Simulation summary

DFT-HSE06 predicts that WRuCuNi (Pmmm) has a cell volume V (Z = 1) of 51.06 Å³.

DFT-PBE gives wurtzite ZnTe (P63mc) a unit-cell volume of 118.2 Å³, a number of atoms in the cell of 4 and a volume per atom of 29.54 Å³.

DFT (LDA) predicts that Cs4Sn2Br3ClI4 (C2/m) has a conventional cell volume of 1154 Å³, a number of formula units Z of 2 and a volume per atom of 41.20 Å³.

DFT (LDA) gives Pb3TeSe8 (R-3m) a unit cell volume (hexagonal axes, Z = 3) of 932.9 Å³ and a volume per atom of 25.91 Å³.

MACE-MPA-0 (machine-learned potential) predicts that TlBi2 (P6/mmm) has a cell volume V (3 atoms) of 96.82 Å³.

DFT-r2SCAN predicts that W2Mo (P-3m1) has a conventional cell volume (Z = 1) of 47.67 Å³.

DFT-PBEsol gives LaAuGe2 (P21/m) a volume of the unit cell of 172.8 Å³ and a number of atoms in the cell of 8.

WC predicts that AuCaBi (F-43m) has a unit cell volume (12 atoms) of 321.8 Å³.

DFT-r2SCAN gives Nb4GeB2P (P-6m2) a volume of the unit cell of 116.4 Å³ and a number of atoms in the cell of 8.

LAK gives alpha-TeO2 a unit cell volume of 185.8 Å³ and a number of formula units Z of 4.

DFT-PBEsol predicts that InGa4N2As3 (R3m) has a conventional cell volume (hexagonal axes) of 565.1 Å³ and a number of atoms in the cell of 30.

PET-OMat-S (machine-learned potential) gives CrTiHfN3 (P3m1) a unit cell volume of 60.13 Å³ and a number of atoms in the cell of 6.